Simulation summary

Formula  Space group  Case  Theory  Remark  Result
tetragonal strontium trisulfide  P-42_1m  -  PBEsol  -  min. optical phonon freq. at Γ (imag. as negative) 91.52 cm-1; mean high-frequency relative permittivity 7.115; n∞ (orientational average) 2.667
monoclinic Sn2Si4C5Ge  P2  neutral Sn interstitial (Sn_i), 48-atom supercell, elemental reference states  HSE06  doubtful: it includes the strain energy of another functional's geometry  defect formation energy 6.01 eV
trigonal Ba2NiPtO6  P3m1  -  WC  doubtful: it includes the strain energy of another functional's geometry  E_f -1.66 eV/atom
NiAuZn  Cm  -  r2SCAN  -  interband contribution to ε2 at 3 eV 15; interband contribution to ε2 at 5 eV 6.5
tetragonal Mg4NiZn3  P4/mmm  -  r2SCAN  -  Ni 3d projected DOS at the Fermi level (states/eV per Ni atom) 0.59; Zn 3d projected DOS at the Fermi level (states/eV per Zn atom) 0.004
rhombohedral SrPtF6  R-3m  -  r2SCAN  -  average electron effective mass 2.30 m_0
ZrIn2  I41/amd  -  r2SCAN  -  pressure coefficient of the highest-frequency mode 3.8 cm-1/GPa; −∂ln ν/∂ln V for the topmost phonon mode 1.76; γ_min for phonon modes with ω ≥ 50 cm-1 1.5; K 90 GPa
tetragonal Ta8Co  I4/mmm  -  r2SCAN  -  bare Drude plasma energy 5.03 eV; minimum unscreened plasma energy over polarizations 4.35 eV; lowest plasmon energy ħω_pl 21.79 eV; plasmonic quality factor −ε1/ε2 at 633 nm 0.22; solar absorptance of an opaque sample 35 %; visible light transmission (VLT) through a 10 nm film 21 %
monoclinic SnSe3  P2_1/m  -  optB86b-vdW  -  E_f -0.17 eV/atom
cubic LaZn (100)/tetragonal NbAs (001) interface, coincidence cell 2  -  -  r²SCAN+rVV10  -  shortest interfacial contact distance 2.54 Å
orthorhombic TaVIrPt  Pmmm  -  r2SCAN  -  shear modulus 137 GPa; modulus of elasticity 350 GPa; Poisson's ratio σ 0.28; density ρ 17.1 g/cm3; B 259 GPa; universal anisotropy index A^U 0.79
monoclinic Sr2Ti6O11N2  Cm  -  r2SCAN  -  ε(0) 34.0
tetragonal MoNiPt2  I4/mmm  -  r2SCAN  -  E_f -0.26 eV/atom
Fe3Mn  P2/m  -  rev-vdW-DF2  -  N(E) within ~0.2 eV of EF 1.103 states/eV per atom; Fermi velocity averaged over the Fermi surface 2.646 10⁵ m/s; spin polarization near EF 42.74 %; maximum local spin moment 2.102 Bohr magnetons
orthorhombic YIrGe  Pnma  -  r²SCAN with spin-orbit coupling  -  E_inv (r2SCAN, negative for inverted bands) 0.21 eV
triclinic ordered FeI2.5Br0.5  P1  -  r²SCAN+U+rVV10  -  E(VB) − E(VB−1) in the spin channel of the valence-band maximum 0.02 eV